Ti6NiIn2 (space group P-62m, #189) by r²SCAN => energy above hull 37 meV/atom, cohesive energy 4.39 eV/atom, states at Fermi level 0.61 per eV per atom, unenhanced Sommerfeld coefficient 12.96 mJ/(mol K²), density 5.98 g/cm³
Sr3LaBi4Cu2O12 (space group P1, #1) by r2SCAN+rVV10 => energy above hull 61 meV/atom, cohesive energy 4.83 eV/atom, states at Fermi level 0.10 per eV per atom, unenhanced Sommerfeld coefficient 5.3 mJ/(mol K²), density 7.51 g/cm³, formation energy with spin-orbit coupling -1.925 eV/atom
Y5AuTe4 (space group I4/m, #87), element: Au by r2SCAN+rVV10, harmonic, at constant volume => harmonic heat capacity at 298 K by r2SCAN 242 J/(mol K)
Ta4N5 (space group I4/m, #87) by r²SCAN => vibrational entropy (50 K) 15.3 J/(mol K), vibrational entropy (100 K) 54.0 J/(mol K), vibrational entropy (200 K) 125.1 J/(mol K), vibrational entropy (298 K) 184.5 J/(mol K), vibrational entropy (600 K) 316.8 J/(mol K), vibrational entropy (1000 K) 425.7 J/(mol K)
ZrNb2Ru (space group Immm) by r²SCAN => energy above hull 56 meV/atom, cohesive energy 6.52 eV/atom, states at Fermi level 0.52 per eV per atom, unenhanced Sommerfeld coefficient 4.88 mJ/(mol K²), density 8.83 g/cm³
Rb2WCl6 (space group C2/m) by r2SCAN+U+rVV10 => vibrational entropy (50 K) 69.3 J/(mol K), vibrational entropy (100 K) 159.3 J/(mol K), vibrational entropy (200 K) 285.3 J/(mol K), vibrational entropy (298 K) 368.1 J/(mol K), vibrational entropy (600 K) 521.1 J/(mol K), vibrational entropy (1000 K) 634.5 J/(mol K)
CdGa2SnP4 (space group I-4) by r2SCAN+rVV10, harmonic, at constant volume => harmonic heat capacity at 298 K by r2SCAN 176.8 J/(mol K)
MoCo5Pt6 (space group Immm, #71), at 4 GPa by PBEsol+DMFT => electronic heat capacity coefficient γ 141.1 mJ/(mol K²)
Rb3K3SrI8 (space group R-3m, #166) by r2SCAN+rVV10 => vibrational entropy (50 K) 213 J/(mol K), vibrational entropy (100 K) 423 J/(mol K), vibrational entropy (200 K) 669 J/(mol K), vibrational entropy (298 K) 814 J/(mol K), vibrational entropy (600 K) 1076 J/(mol K), vibrational entropy (1000 K) 1266 J/(mol K)
Mn6CN (space group R-3, #148) by r²SCAN => energy above hull 57 meV/atom, cohesive energy 4.15 eV/atom, states at Fermi level 0.72 per eV per atom, unenhanced Sommerfeld coefficient 13.68 mJ/(mol K²), density 6.21 g/cm³
SrPdP (space group I4_1md, #109), -0.5% uniaxial strain along [100] by PBEsol+DMFT => electronic heat capacity coefficient γ 2.910 mJ/(mol K²)
ScIrTe (space group F-43m, #216) by r²SCAN => energy above hull 76 meV/atom, cohesive energy 5.49 eV/atom, states at Fermi level 0.004 per eV per atom, unenhanced Sommerfeld coefficient 0.03 mJ/(mol K²), density 9.68 g/cm³, formation energy with spin-orbit coupling -0.993 eV/atom